Computed values

r2SCAN run on Co₃Ir in Pmm2 finished: width of the hyperbolic region = 0.00 eV, average interband dielectric loss factor ε″ over the 800–2500 nm band = 42
r2SCAN run on Cs₂RbPa₂O₇ in I4/mmm finished: width of the hyperbolic region = 0.05 eV, average interband dielectric loss factor ε″ over the 800–2500 nm band = 3.1
r2SCAN run on Ca₂Rh₄Ga₃Sn in P4̄m2 finished: width of the hyperbolic region = 0.00 eV, average interband dielectric loss factor ε″ over the 800–2500 nm band = 41
r2SCAN run on HfZr2Ni in Cmcm finished: width of the hyperbolic region = 0.00 eV, average interband dielectric loss factor ε″ over the 800–2500 nm band = 49
r2SCAN run on Sc₄SnGeC₂ in P6̄m2 finished: width of the hyperbolic region = 0.44 eV, average interband dielectric loss factor ε″ over the 800–2500 nm band = 9.3
r2SCAN run on YRhPd₄ in Cmmm finished: width of the hyperbolic region = 0.00 eV, average interband dielectric loss factor ε″ over the 800–2500 nm band = 42
r2SCAN run on CaY₄Pd₅ in P4/mmm finished: width of the hyperbolic region = 0.00 eV, average interband dielectric loss factor ε″ over the 800–2500 nm band = 14
r2SCAN run on V₃SiC in Cmcm finished: width of the hyperbolic region = 0.00 eV, average interband dielectric loss factor ε″ over the 800–2500 nm band = 45
r2SCAN run on Hf₅Al in Cmmm finished: width of the hyperbolic region = 0.00 eV, average interband dielectric loss factor ε″ over the 800–2500 nm band = 48
r2SCAN run on PdZn₃Al₁₂ in P4/mmm finished: width of the hyperbolic region = 0.00 eV, average interband dielectric loss factor ε″ over the 800–2500 nm band = 70
r2SCAN run on V2Ru3Rh3 in Pmmm finished: width of the hyperbolic region = 0.00 eV, average interband dielectric loss factor ε″ over the 800–2500 nm band = 65
r2SCAN run on LaYMg₂Ag₄ in R3̄m finished: width of the hyperbolic region = 0.00 eV, average interband dielectric loss factor ε″ over the 800–2500 nm band = 22
r2SCAN run on CaCuSn in P6̄m2 finished: width of the hyperbolic region = 0.75 eV, average interband dielectric loss factor ε″ over the 800–2500 nm band = 5.6
r2SCAN run on Sr₂Pt₄ZnAl₃ in P4̄m2 finished: width of the hyperbolic region = 0.00 eV, average interband dielectric loss factor ε″ over the 800–2500 nm band = 38
r2SCAN run on LaAgGa₅ in P4/mmm finished: width of the hyperbolic region = 0.00 eV, average interband dielectric loss factor ε″ over the 800–2500 nm band = 51
r2SCAN run on Ag₂GaAl in Pmm2 finished: width of the hyperbolic region = 0.00 eV, average interband dielectric loss factor ε″ over the 800–2500 nm band = 56
r2SCAN run on ScMg₂Co in P4mm finished: width of the hyperbolic region = 0.00 eV, average interband dielectric loss factor ε″ over the 800–2500 nm band = 35
r2SCAN run on LaCu₂Sn in Pmmn finished: width of the hyperbolic region = 0.00 eV, average interband dielectric loss factor ε″ over the 800–2500 nm band = 31
r2SCAN run on Rh₂PtSn₄ in C2/m finished: width of the hyperbolic region = 0.00 eV, average interband dielectric loss factor ε″ over the 800–2500 nm band = 30
r2SCAN+rVV10 run on AgSb₅ in Cmmm finished: width of the hyperbolic region = 0.00 eV, average interband dielectric loss factor ε″ over the 800–2500 nm band = 54
r2SCAN run on Ca2Au3Ga in Fmmm finished: width of the hyperbolic region = 0.81 eV, average interband dielectric loss factor ε″ over the 800–2500 nm band = 24
r2SCAN run on TiNb6V in Cmmm finished: width of the hyperbolic region = 0.00 eV, average interband dielectric loss factor ε″ over the 800–2500 nm band = 53
r2SCAN run on Au₄In₂AlSn₃ in P3m1 finished: width of the hyperbolic region = 0.00 eV, average interband dielectric loss factor ε″ over the 800–2500 nm band = 54
r2SCAN run on BaIrZnGa2 in P4/mmm finished: width of the hyperbolic region = 0.00 eV, average interband dielectric loss factor ε″ over the 800–2500 nm band = 5.2